Calculated properties

* HfMnAl5 (space group P4/mmm): DFT (r2SCAN) absorptive part of the interband relative permittivity at 0.5 eV 56, absorptive part of the interband relative permittivity at 0.75 eV 50, absorptive part of the interband relative permittivity at 1 eV 40, absorptive part of the interband relative permittivity at 1.25 eV 41, absorptive part of the interband relative permittivity at 1.5 eV 32, absorptive part of the interband relative permittivity at 2 eV 24
* Fm-3m Ni(100) on Fm-3m NaF(100): r2SCAN+rVV10 (remark: this method failed a lab check: work of separation) work of separation 0.474 J/m^2
* Zn8SSe7 (space group Cm), neutral Se monovacancy (site 3 of 5), 32-atom cell: DFT (r2SCAN) (remark: doubtful: the k-points may have missed a band edge, or a crossing of bands) calculated maximum bandgap in the neighbourhood of the Fermi energy 1.919 eV, calculated HOMO-LUMO gap 1.919 eV
* ZrSnS4 (space group C2/m): r2SCAN + SOC magnitude of the valence-band spin splitting 0.00 meV, valence-band spin-splitting coefficient α 0.00 eV Å, spin splitting of the conduction band 0.00 meV, conduction band spin splitting parameter αc 0.00 eV Å
* Y4Mg3Zn (space group P4/mmm), (100) face: DFT (r2SCAN) γ_surf 1.11 J/m^2
* Ti6W3NiPd2 (space group Immm): DFT (r2SCAN) average distance between Pd and its 8 nearest neighbours 2.716 Å
* CaScTe2 (space group P-3m1): DFT (r2SCAN) crystallographic density Dx 4.81 g/cc, cohesive energy Ec 4.22 eV atom⁻¹, total density of states (TDOS) at EF 0.228 per eV per atom
* Sr2AgIn (space group P2_1/m): DFT (r2SCAN) (remark: metallic, and in good metals electrons carry most of the heat) Pugh's ductility index (B/G) 3.39, compressional wave velocity 2.77 km/s, transverse speed of sound 1.28 km/s, average sound velocity 1.44 km/s, Debye characteristic temperature 132 K, lower limit of lattice thermal conductivity 0.28 W/(m K)
* B35 CoSn, (10-10) face, CoSn-terminated, with Sn beneath and, on the other side, Sn-terminated, with 2 Co beneath: DFT (r2SCAN) surface energy γ̄ (mean of top and bottom surfaces) 1.26 J/m^2, directionally averaged mean tensile surface stress f 0.9 N/m
* Ti4V4Mo3 (space group C2/m): DFT (r2SCAN) atomic volume 15.3 Å³ per atom
* hexagonal germanium selenide: HSE06 + SOC undoped a-axis Seebeck coefficient at room temperature -272 μV/K, undoped a-axis Seebeck coefficient at 600 K -166 μV/K, undoped a-axis Seebeck coefficient at 900 K -134 μV/K, intrinsic Scc(300 K) 66 μV/K, intrinsic Scc(600 K) 30 μV/K
* Y2MnTe4 (space group Fd-3m): r2SCAN+rVV10 shear modulus μ 15.0 GPa, tensile modulus 40.6 GPa, Poisson ratio 0.35, crystallographic density Dx 5.19 g/cc, inverse volume compressibility 46.5 GPa, universal elastic anisotropy index 0.38
* zinc-blende InP (space group F-43m), O on P's site next to Sn on In's site: hybrid DFT (HSE06) metastable (+/2+) thermodynamic transition level above the valence band edge 0.57 eV, metastable (+/2+) thermodynamic transition level below the conduction band edge 0.78 eV, metastable (0/+) thermodynamic transition level above the valence band edge 0.42 eV, metastable (0/+) thermodynamic transition level below the conduction band edge 0.93 eV
* CsRb2TlCl4 (space group P2/m): hybrid DFT (HSE06) calculated bandgap 5.12 eV
* MgSiP2 (space group Pna21), Si vacancy: r2SCAN with HSE06 band edges (remark: further charges may be stable) (+/2+) thermodynamic transition level above the valence band edge 0.75 eV, (+/2+) thermodynamic transition level below the conduction band edge 1.80 eV, (0/+) thermodynamic transition level above the valence band edge 0.77 eV, (0/+) thermodynamic transition level below the conduction band edge 1.78 eV, (3−/0) thermodynamic transition level above the valence band edge 2.16 eV, (3−/0) thermodynamic transition level below the conduction band edge 0.39 eV
* Ca(111)–CrB-type TaB(111) interface: r2SCAN+rVV10 work of separation 2.35 J/m^2, Wad (capped at 2γ_metal) 1.12 J/m^2, Young–Dupré contact angle 0 °, equilibrium interface separation deq 2.28 Å
* BaPt (space group Fm-3m): hybrid DFT (HSE06) magnetic moment per atom 0.00 Bohr magnetons per atom
* Ag3In(AsO4)2 (space group C2/m): DFT (r2SCAN) arsenic 4s occupation number per atom 0.5, DOS-weighted average of E − E_VBM over occupied As 4s states -9.54 eV, arsenic 4p occupation number per atom 1.2, DOS-weighted average of E − E_VBM over occupied As 4p states -5.86 eV, oxygen 2p occupation number per atom 5.0, DOS-weighted average of E − E_VBM over occupied O 2p states -3.67 eV
* ZnGaRhO4 (space group Fd-3m), random alloy: hybrid DFT (HSE06) calculated band gap with SOC 3.44 eV
* film of Co3Tl on amorphous ZrO2: DFT (r2SCAN) (remark: a learned potential made the glass) electrode work function (WF) after interface cleavage 3.956 eV, unrelaxed interfacial separation energy per unit area 0.427 J/m^2
* CaY3Se4 (space group Cmmm): DFT (r2SCAN) yttrium 4d occupation number per atom 2.2, selenium 4p occupation number per atom 4.8, barycentre of the filled part of the Se 4p band referenced to the Fermi energy -5.13 eV
* LuAsO4 (lutetium arsenate) (space group I4_1/amd): DFT (r2SCAN) B0 151 GPa
* AgPb2ClBr4 (space group C2/m), (100) face, 17.8 Å film: HSE12 surface electron affinity 3.96 eV
* Ag2TeO4 (silver tellurate) (space group Fddd): DFT (r2SCAN) absorption cross section per particle volume (C_abs/V) for a small sphere immersed in water, 400 to 700 nm 10 μm²/μm³, absorption cross section per particle volume (C_abs/V) for a small sphere immersed in water, 700 to 1350 nm 2.6 μm²/μm³
* Li2AgIrF8 (space group Cmmm): DFT (r2SCAN) electron effective mass m* 3.80 m₀
* CaPdP2O7 (space group Imma), at 300 K: DFT (r2SCAN) cubic anharmonic force as a percentage of the harmonic force at classical thermal displacements 13, percentage contribution of four-phonon processes to the scattering of heat-carrying phonons 8, percentage contribution of tunneling to thermal conductivity 8
* Na4Y3NpS8 (space group R-3m): DFT (r2SCAN) formation energy relative to the convex hull 3 meV atom⁻¹, cohesive energy Ec 4.88 eV atom⁻¹, crystallographic density Dx 3.84 g/cc, spin-orbit-corrected formation energy per atom -2.058 eV atom⁻¹
* Ge3Si (space group P2_1/m), Ga-for-Ge substitution (site 4 of 6), 1 in 24: r2SCAN+SOC energy of substitution 0.24 eV
* GaAl6P3As4 (space group P-1), neutral antisite Ga on the As sublattice (next to 4 Al and 2 Ga), 28-atom cell, from the pure elements: WC (remark: doubtful: it includes the strain energy of another functional's geometry) formation energy E_f 0.62 eV
* HfS2 (hafnium disulfide) (space group Fd-3m), Li interstitial defect, in the growth that favours it most: r2SCAN with HSE06 band edges (remark: Its formation energy is below zero at every Fermi level, so either the crystal takes up this defect in bulk, or a competing phase that would limit it isn't listed) formation energy at the VBM for charge state +1 -1.89 eV, formation energy at the VBM for charge state 0 -0.46 eV
* TiNb2Mn3 (space group P4/mmm): DFT (r2SCAN) lowest optical-branch frequency at the BZ center (negative for an imaginary mode) 102.3 cm^-1
* AgCo3Al4 (space group P4/mmm): DFT (r2SCAN) electronic DOS in a window of about ±0.2 eV centered on the Fermi energy 0.449 states/eV per atom, Voigt–Reuss–Hill shear modulus 78.92 GPa, Hill Young's modulus EH 203.0 GPa, second-order elastic constant C11 295.8 GPa, second-order elastic constant C12 85.62 GPa, second-order elastic constant C13 132.6 GPa